With r2SCAN, we obtain for the Zr5Ge3/O-terminated diamond (111) interface an interface energy per unit area of -5.50 J m-2.

With r2SCAN, we obtain for the Rh/O-terminated diamond (001) interface an interface energy per unit area of 0.99 J m-2.

Calculations on Ti4P3 on Ge(110) with r2SCAN yield an interface energy per unit area of 1.18 J m-2.

With r2SCAN, we obtain for TiAl2 on AlGaSb2(110) an interface energy per unit area of 1.00 J m-2.

With r2SCAN, we obtain for the CuS/4H-SiC (000-1) interface an interface energy per unit area of 0.50 J m-2.

With r2SCAN, we obtain for the NiSi2/Si (111) interface, with interfacial F an interface energy per unit area of -0.44 J m-2.

Calculations on the YSi/Si (110) interface, with interfacial Zn with r2SCAN yield an interface energy per unit area of 0.90 J m-2.

With r2SCAN, we obtain for the FeB4/6H-SiC (0001) interface an interface energy per unit area of 1.85 J m-2.

Calculations on the ZrNi2Ga/InAlAs2 (110) interface with r2SCAN yield an interface energy per unit area of 0.47 J m-2.

With r2SCAN, we obtain for ScRh3 on Si(111) an interface energy per unit area of -1.69 J m-2.

Calculations on Sr5Si3 on Si(001) with r2SCAN yield an interface energy per unit area of 0.22 J m-2.

With r2SCAN, we obtain for the V/CdZnTe2 (110) interface an interface energy per unit area of 0.71 J m-2.

Calculations on the IrSi/AlSb (110) interface with r2SCAN yield an interface energy per unit area of 0.78 J m-2.

Calculations on the V3Sb/InAlP2 (110) interface with r2SCAN yield an interface energy per unit area of 1.02 J m-2.

With r2SCAN, we obtain for the Sc5Si3/Si (111) interface, with interfacial Al an interface energy per unit area of 0.51 J m-2.

Calculations on the HfSi2/AlGaSb2 (001) interface with r2SCAN yield an interface energy per unit area of 0.824 J m-2.

With r2SCAN, we obtain for the CoSi2/AlGaN2 (0001) interface an interface energy per unit area of 1.51 J m-2.

Calculations on the AuZn/6H-SiC (000-1) interface with r2SCAN yield an interface energy per unit area of 1.62 J m-2.

With r2SCAN, we obtain for the YCu5/Si (001) interface an interface energy per unit area of 0.40 J m-2.

Calculations on LaPt2 on c-BN(001) with r2SCAN yield an interface energy per unit area of 3.21 J m-2.

Calculations on the Ru2Si/Si (001) interface, with interfacial La with r2SCAN yield an interface energy per unit area of -0.48 J m-2.

With r2SCAN, we obtain for the Ta5B6/H-terminated diamond (001) interface an interface energy per unit area of 3.13 J m-2.

Calculations on the PdSi/Ge (110) interface with r2SCAN yield an interface energy per unit area of 0.56 J m-2.

With r2SCAN, we obtain for the Ti3Sb/H-terminated diamond (110) interface an interface energy per unit area of -0.37 J m-2.

Calculations on the Zr2Si/β-Ga2O3 (100) interface with r2SCAN yield an interface energy per unit area of -1.62 J m-2.

With r2SCAN, we obtain for the ScNiSi/β-Ga2O3 (001) interface an interface energy per unit area of -1.54 J m-2.

With r2SCAN, we obtain for the CaSi/ZnSe (110) interface an interface energy per unit area of -1.74 J m-2.

Calculations on the VSi2/Si (111) interface, with interfacial P with r2SCAN yield an interface energy per unit area of 1.70 J m-2.

With r2SCAN, we obtain for the TiSi/Si (110) interface, with interfacial Sb an interface energy per unit area of 1.30 J m-2.

With r2SCAN, we obtain for the Ta2AlC/diamond (111) interface an interface energy per unit area of 2.62 J m-2.

With r2SCAN, we obtain for the NiSi/AlAs (001) interface an interface energy per unit area of 1.50 J m-2.

With r2SCAN, we obtain for the Zr5Ge3/GaP (110) interface an interface energy per unit area of 0.21 J m-2.